First-principles data

Formula, Space group, Functional, Cell volume (10 atoms) [Å³], Volume per atom [Å³]
Pb2NbSnO6, P4/mmm, CHGNet 0.3.0 (machine-learned potential), 141.5, 14.15